NaBaBO3 [#12] | r2SCAN | maximum polar LO phonon wavenumber: 1312 cm⁻¹
AgZnAsO4 [#82] | r2SCAN | maximum polar LO phonon wavenumber: 865 cm⁻¹
cerium fluorosulfide [#129] | r2SCAN+U and PBEsol+U | maximum polar LO phonon wavenumber: 394 cm⁻¹
chromium(III) fluoride [#127] | r2SCAN+U and HSE06 | maximum polar LO phonon wavenumber: 748 cm⁻¹
Rb2Cu(H2P2O7)2·2H2O [#2] | r2SCAN and HSE06 | maximum polar LO phonon wavenumber: 3620 cm⁻¹
Co2(TeO3)Cl2 [#11] | r2SCAN+U+rVV10 and HSE06 | maximum polar LO phonon wavenumber: 790 cm⁻¹
ZnCr2Se4 [Fd-3m] | r2SCAN and HSE06 | maximum polar LO phonon wavenumber: 297 cm⁻¹
CuV2O6 [P-1] | PBEsol+U | maximum polar LO phonon wavenumber: 1001 cm⁻¹
perovskite strontium germanate | r2SCAN | maximum polar LO phonon wavenumber: 745 cm⁻¹
PbBi4Te7 [#164] | r2SCAN and r2SCAN+rVV10 | maximum polar LO phonon wavenumber: 142 cm⁻¹
Mn3Si2Te6 [P-31c] | r2SCAN+rVV10 and HSE06 | maximum polar LO phonon wavenumber: 367 cm⁻¹
SrTiTeO6 [#149] | r2SCAN | maximum polar LO phonon wavenumber: 736 cm⁻¹
Ruddlesden–Popper Sr2FeO3F | r2SCAN+U and HSE06 | maximum polar LO phonon wavenumber: 677 cm⁻¹
CaBeB2O5 [P21/c] | r2SCAN | maximum polar LO phonon wavenumber: 1476 cm⁻¹
CsGdCdSe3 [Cmcm] | r2SCAN+rVV10 and HSE06 | maximum polar LO phonon wavenumber: 218 cm⁻¹
Dy2CuGe4O12 [#2] | r2SCAN and HSE06 | maximum polar LO phonon wavenumber: 905 cm⁻¹
potassium hydrogen selenite [#2] | r2SCAN | maximum polar LO phonon wavenumber: 3192 cm⁻¹
K2Na(NH2)3 [#84] | r2SCAN | maximum polar LO phonon wavenumber: 3453 cm⁻¹
Sr3Co2O5Cl2 [#44] | r2SCAN+U and HSE06 | maximum polar LO phonon wavenumber: 731 cm⁻¹
potassium metathioborate [#167] | r2SCAN | maximum polar LO phonon wavenumber: 930 cm⁻¹
MgCd3Te4 [#38] | r2SCAN and r2SCAN+rVV10 | maximum polar LO phonon wavenumber: 267 cm⁻¹
As2P [#12] | r2SCAN and r2SCAN+rVV10 | maximum polar LO phonon wavenumber: 387 cm⁻¹
CaSO4·2H2O gypsum | r2SCAN and r2SCAN+rVV10 | maximum polar LO phonon wavenumber: 3688 cm⁻¹
Y7CoI12 [#148] | r2SCAN and r2SCAN+rVV10 | maximum polar LO phonon wavenumber: 269 cm⁻¹
Ca2BN2Cl [#62] | r2SCAN | maximum polar LO phonon wavenumber: 1791 cm⁻¹
BaRuTeO6 [#149] | r2SCAN and HSE06 | maximum polar LO phonon wavenumber: 701 cm⁻¹
Pd3P2Se6S2 [#164] | r2SCAN and r2SCAN+rVV10 | maximum polar LO phonon wavenumber: 729 cm⁻¹
Ni(BF4)F [#15] | r2SCAN+U and HSE06 | maximum polar LO phonon wavenumber: 1175 cm⁻¹
erbium stannate [#227] | r2SCAN | maximum polar LO phonon wavenumber: 707 cm⁻¹
Co3Cr4(PO4)6 [#2] | r2SCAN+U and HSE06 | maximum polar LO phonon wavenumber: 1273 cm⁻¹
Na2Cu2Si4O11 [P-1] | r2SCAN and HSE06 | maximum polar LO phonon wavenumber: 1234 cm⁻¹
Mn2Ga2S5 [#164] | r2SCAN+rVV10 and PBEsol+U | maximum polar LO phonon wavenumber: 448 cm⁻¹